Computed values

rocksalt barium sulfide was studied in GGA-PBEsol, where its volume of the conventional unit cell (Z = 4) equals 256.2 Å³.

K2Mg2Si2O7 (P-31m) was studied in r²SCAN, where its conventional cell volume equals 147.3 Å³, its number of formula units Z equals 1 and its volume per atom equals 11.33 Å³.

Within PET-OMat-S (machine-learned potential), LiNiP (Pnma) is found to have a cell volume V (Z = 4) of 149.2 Å³.

Within r²SCAN, strontium tellurite (SrTeO3) (P2_1/m) is found to have a unit cell volume of 165.6 Å³, a number of atoms in the cell of 10 and a volume per atom of 16.56 Å³.

Within r2SCANh, BaSrO2 (R-3m) is found to have a unit cell volume (hexagonal axes) of 228.7 Å³, a number of formula units Z of 3 and a volume per atom of 19.06 Å³.

Within r²SCAN, Ni14AlGe (P4/mmm) is found to have a unit-cell volume (Z = 1) of 172.6 Å³.

Within r²SCAN, Ag2CdSnSe4 (Fmm2) is found to have a unit cell volume (Z = 4) of 897.0 Å³.

W3Te3Se2S (Pnnm) was studied in r2SCAN+rVV10, where its unit cell volume (Z = 4) equals 822.6 Å³.

InAl2BN4 (P3m1) was studied in PET-MAD-S 1.6 (machine-learned potential), where its conventional cell volume equals 84.49 Å³ and its number of formula units Z equals 1.

Within r²SCAN, strontium carbonate (SrCO3) (R3m) is found to have a unit cell volume (hexagonal axes) of 192.0 Å³ and a number of formula units Z of 3.

Within r²SCAN, LiSrP (P6_3/mmc) is found to have a unit-cell volume (6 atoms) of 133.3 Å³ and a volume per atom of 22.21 Å³.

Within r²SCAN, ordered Ca0.5Sr0.5TiO3 (P4mm) is found to have a unit-cell volume of 117.6 Å³ and a number of atoms in the cell of 10.